First-principles data

With r2SCAN meta-GGA, we obtain for Na$_{3}$Hg$_{2}$IrO$_{6}$ (C2/m) a unit-cell volume (Z = 2) of 312.2 Å³. With DFT (PBEsol), we obtain for SnSi$_{2}$ (I4$_{1}$/amd) a conventional cell volume (12 atoms) of 292.2 Å³. With HSE06 hybrid DFT, we obtain for Ta2Nb4Mo5W (Cm) a cell volume of 396.3 Å³ and a number of atoms in the cell of 24. Calculations on NbW2Mo3 (Amm2) with r2SCAN meta-GGA yield a unit cell volume of 192.8 Å³ and a number of atoms in the cell of 12. With DFT (PBEsol), we obtain for BaMoF$_{6}$ (R-3m) a unit-cell volume (hexagonal axes, Z = 3) of 353.6 Å³. Calculations on Hf$_{3}$PN (Cmcm) with r2SCAN meta-GGA yield a unit cell volume (20 atoms) of 307.0 Å³ and a volume per atom of 15.35 Å³. Calculations on Ag$_{3}$TaSSe$_{3}$ (R3m) with HSE06 hybrid DFT yield a unit cell volume (hexagonal axes) of 735.1 Å³ and a number of formula units Z of 3. Calculations on Ca$_{3}$BN$_{3}$ (P4/mmm) with MACE-MPA-0 (machine-learned potential) yield a cell volume of 104.0 Å³ and a number of formula units Z of 1. With HISS, we obtain for LaNiO2 (P4/mmm) a cell volume (4 atoms) of 52.54 Å³. Calculations on Ta$_{6}$Os (I4/mmm) with r2SCAN meta-GGA yield a cell volume of 242.9 Å³, a number of atoms in the cell of 14 and a volume per atom of 17.35 Å³. With r2SCAN+U, we obtain for KCr(CO$_{3}$)(PO$_{4}$) (P2$_{1}$) a volume of the unit cell (Z = 2) of 286.7 Å³. Calculations on GaAlO$_{3}$ (R3c) with DFT (PBEsol) yield a volume of the unit cell (hexagonal axes, Z = 6) of 272.2 Å³. Calculations on MgRh$_{31}$ (Pm-3m) with r2SCAN meta-GGA yield a conventional cell volume (32 atoms) of 440.6 Å³ and a volume per atom of 13.77 Å³. With DFT (PBEsol), we obtain for TaHfW$_{3}$ (I4mm) a cell volume V of 168.6 Å³ and a number of formula units Z of 2. With PET-OMat-S (machine-learned potential), we obtain for Hf2FeCo3 (P63/mmc) a unit cell volume of 163.8 Å³ and a number of atoms in the cell of 12. Calculations on half-Heusler TaFeSb (F-43m) with r2SCAN meta-GGA yield a unit-cell volume of 206.5 Å³, a number of formula units Z of 4 and a volume per atom of 17.21 Å³. Calculations on perovskite CaZrS$_{3}$ with r2SCAN+rVV10 yield a cell volume of 439.8 Å³, a number of formula units Z of 4 and a volume per atom of 21.99 Å³. With DFT (PBEsol), we obtain for HfZrGe$_{2}$O$_{8}$ (Pmm2) a volume of the unit cell of 119.5 Å³ and a number of atoms in the cell of 12. With SevenNet-l3i5 (machine-learned potential), we obtain for Sr$_{2}$MnNiO$_{6}$ (P4/mmm) a volume of the unit cell (10 atoms) of 117.4 Å³ and a volume per atom of 11.74 Å³. With PBE+D3(BJ), we obtain for NaAgN$_{2}$O$_{4}$ (Cm) a unit cell volume of 218.1 Å³, a number of formula units Z of 2 and a volume per atom of 13.63 Å³. Calculations on Cs2TlCoICl5 (I4/mmm) with r2SCAN+rVV10 yield a unit cell volume (Z = 4) of 1237 Å³ and a volume per atom of 30.92 Å³. Calculations on Lu$_{2}$InBiO$_{6}$ (R3) with r2SCAN+rVV10 yield a unit cell volume (hexagonal axes) of 418.5 Å³ and a number of formula units Z of 3. Calculations on NiHf(BO$_{3}$)$_{2}$ (C2/c) with r2SCAN+U yield a cell volume (Z = 4) of 354.8 Å³. With r2SCAN meta-GGA, we obtain for Cu$_{2}$C$_{2}$N$_{3}$H$_{2}$Cl$_{2}$ (Imma) a unit cell volume (Z = 4) of 579.0 Å³ and a volume per atom of 13.16 Å³. Calculations on Cd$_{6}$BeS$_{7}$ (R3m) with r2SCAN meta-GGA yield a conventional cell volume (hexagonal axes, 42 atoms) of 1000 Å³. With MACE-MPA-0 (machine-learned potential), we obtain for HfZr3S8 (P4/mmm) a unit cell volume of 244.8 Å³ and a number of formula units Z of 1. Calculations on Ba$_{3}$Pb$_{2}$Bi$_{2}$O$_{12}$ (P4/mmm) with r2SCAN meta-GGA yield a unit-cell volume (Z = 1) of 306.5 Å³. Calculations on MoCo (Pnma) with HSE06 hybrid DFT yield a cell volume of 100.1 Å³, a number of atoms in the cell of 8 and a volume per atom of 12.51 Å³. Calculations on Sc$_{3}$Pd$_{2}$PtGa$_{3}$ (P-62m) with r2SCAN meta-GGA yield a unit cell volume of 155.2 Å³, a number of formula units Z of 1 and a volume per atom of 17.24 Å³. Calculations on ordered Sn$_{0.2}$Si$_{0.8}$C (Cm) with PET-OMAD-S (machine-learned potential) yield a unit-cell volume (20 atoms) of 226.1 Å³. With DFT (PBEsol), we obtain for W2TeMoO12 (Pmmm) a volume of the unit cell (16 atoms) of 218.8 Å³. With PET-OMat-S (machine-learned potential), we obtain for LaAsTe (Pnma) a unit cell volume of 346.9 Å³ and a number of atoms in the cell of 12.